Calculated properties

Calculations on BaCr$_{2}$S$_{3}$ (space group No. 63) with r2SCAN meta-GGA yield a net magnetic moment of 0.00 μB/formula unit.